Computed values

Within an optimally tuned hybrid (PBE-based), Cu3La3Sb4 (I-43d) is found to have a tuned short-range exact-exchange mixing parameter of 15.6 % and a quadratic spread of the Wannier function used to tune the functional of 5.18 Å².
Within DFT-r2SCAN, Ca3Ga2O6 (I4/mmm) is found to have an ε_∞ of 3.72, a phonon contribution to the static permittivity of 29.5, a refractive index n of 1.93, a n_max − n_min of 0.047, an optical reflectivity at photon energies below E_g of 0.101 and an electronic polarizability of 15.3 Å³ per formula unit.
Pnma YCuS2(100) on I4/mcm Ba3TiS5(001) was studied in r²SCAN+rVV10 with HSE06 band edges, where its valence band offset E_v(YCuS2) − E_v(Ba3TiS5) equals 0.0767 eV and its conduction band offset E_c(YCuS2) − E_c(Ba3TiS5) equals 0.524 eV.
Within DFT-r2SCAN, the (010) surface of Cu5As2 (Ibam) (ending in half a plane of Cu over Cu and As) is found to have a work function φ of 4.98 eV.
N-type carriers in Hf2Sr2BaO7 (I4/mmm) was studied in r²SCAN+SOC, where its maximum PF/τ at room temperature equals 5.5 ×10¹⁰ W/(m K² s), its maximum PF/τ at 600 K equals 13 ×10¹⁰ W/(m K² s) and its maximum PF/τ at 900 K equals 25 ×10¹⁰ W/(m K² s).
indium (In) (Fm-3m) was studied in DFT-PBEsol, where its DOS within ~0.2 eV of E_F equals 0.432 states/eV per atom, its average Fermi velocity equals 14.97 10⁵ m/s and its ΔE relative to I4/mmm equals -0.28 meV per atom.
Within DFT-r2SCAN, SnAuNi (F-43m) is found to have an average atomic basin volume of nickel from Bader analysis of 12.5 Å^3, an average atomic basin volume of gold from Bader analysis of 22.5 Å^3 and an average atomic basin volume of tin from Bader analysis of 19.2 Å^3.
RuGa2Sr6O12 (C2/m) was studied in DFT-HSE06, where its ε_∞ equals 5.51, its refractive index n equals 2.35, its n_max − n_min equals 0.310, its optical reflectivity at photon energies below E_g equals 0.162 and its electronic polarizability equals 40.9 Å³ per formula unit.